Computed values

Crystal; Space group; Theory; Remark; Result
alpha-BeBr2; -; MS2; -; "unit cell volume 365.0 Å³; number of formula units Z 4; volume per atom 30.42 Å³"
Sc-Pd-Ga compound Sc3PdGa5; P-62m; MS-B86bl; -; "unit cell volume 157.9 Å³; number of formula units Z 1"
HfTiN (hafnium titanium nitride); Cmmm; MACE-MPA-0 (machine-learned potential); -; "unit cell volume 167.5 Å³; number of formula units Z 4; volume per atom 13.96 Å³"
RbLiSnO2; C2/m; r2SCAN+rVV10; -; "unit cell volume 365.6 Å³; number of formula units Z 4; volume per atom 18.28 Å³"
L12 LuAl3; Pm-3m; PBE; doubtful; "unit cell volume 74.34 Å³; number of formula units Z 1"
Ag3IBr3Cl; Aem2; r2SCAN+rVV10; -; "unit cell volume 848.3 Å³; number of atoms in the cell 32"
MgZrB2O6; C2/c; r2SCAN; -; "unit cell volume 359.6 Å³; number of formula units Z 4"
Ta-Nb-Ga compound TaNb2Ga; Cmmm; r2SCAN; -; "unit cell volume 138.8 Å³; number of atoms in the cell 8; volume per atom 17.35 Å³"
SnSi2 (tin silicide); P6/mmm; r2SCAN; -; "unit cell volume (3 atoms) 60.77 Å³; volume per atom 20.26 Å³"
CuAuSe4 (copper gold selenide); P21/m; r2SCAN; -; "unit cell volume 271.2 Å³; number of atoms in the cell 12; volume per atom 22.60 Å³"
FeCo2Si; Fm-3m; PBE; -; "unit cell volume 177.6 Å³; number of atoms in the cell 16"
rock-salt HfC; Fm-3m; PBE; -; "unit cell volume 100.7 Å³; number of atoms in the cell 8; volume per atom 12.58 Å³"
Ni2AuZn; C2/m; HSE06; doubtful: the cell isn't fully relaxed; unit cell volume (Z = 2) 109.6 Å³
3R-CaGe2; -; PET-OMAD-S (machine-learned potential); -; "unit cell volume (hexagonal axes) 210.2 Å³; number of formula units Z 3"
Ta-Ti-Co-Ru compound TaTiCoRu5; Pm; SevenNet-0 (machine-learned potential); -; "unit cell volume 114.2 Å³; number of atoms in the cell 8"
Ti-Nb-Os-Cu compound Ti4NbOs2Cu; P4/mmm; LDA; -; "unit cell volume 115.1 Å³; number of atoms in the cell 8"
SrCaTe2 (strontium calcium telluride); P4/mmm; r2SCAN; -; unit cell volume (4 atoms) 140.8 Å³
YZrSb (yttrium zirconium antimonide); I4/mmm; r2SCAN; -; "unit cell volume (Z = 4) 304.8 Å³; volume per atom 25.40 Å³"
Ba6Ga2O (barium gallium oxide); P21/c; r2SCAN; -; "unit cell volume 694.8 Å³; number of atoms in the cell 18; volume per atom 38.60 Å³"
beta-HgS; F-43m; PBEsol; doubtful; "unit cell volume 205.0 Å³; number of atoms in the cell 8"
L21 AlCrCo2; -; r2SCAN; -; "unit cell volume 181.9 Å³; number of formula units Z 4"
Ba3CaTe4 (barium calcium telluride); Cmmm; PBEsol; -; "unit cell volume 630.2 Å³; number of atoms in the cell 16"
SrMg2AuGa; I4mm; PBEsol; -; "unit cell volume 234.3 Å³; number of atoms in the cell 10; volume per atom 23.43 Å³"
C12H12S4; P21/c; r2SCAN+D3(BJ); -; "unit cell volume 1122 Å³; number of formula units Z 4; volume per atom 10.02 Å³"
CsAgAu2Se2 (cesium silver gold selenide); C2/m; PBEsol; -; "unit cell volume 367.2 Å³; number of formula units Z 2"
Li-Cu-Ag-Al compound Li4Cu2AgAl; R-3m; PET-OMat-S (machine-learned potential); -; unit cell volume (hexagonal axes, Z = 3) 336.9 Å³
Pd-Ag compound Pd5Ag4; I4/mmm; SG4; -; "unit cell volume 276.7 Å³; number of formula units Z 2"
Ga7NAs6; R3m; PET-OMat-S (machine-learned potential); -; unit cell volume (hexagonal axes, 42 atoms) 926.6 Å³
Bi2In2Te5 (bismuth indium telluride); P-3m1; vdW-DF-cx; -; "unit cell volume (9 atoms) 287.6 Å³; volume per atom 31.96 Å³"
Ta-W compound Ta5W2; R-3m; HSE06; -; "unit cell volume (hexagonal axes) 364.5 Å³; number of formula units Z 3; volume per atom 17.36 Å³"
HfAsP; P4/nmm; TM; -; unit cell volume (6 atoms) 101.4 Å³
ZrSi5N8; I-4; PET-OMat-S (machine-learned potential); -; "unit cell volume 300.8 Å³; number of formula units Z 2; volume per atom 10.74 Å³"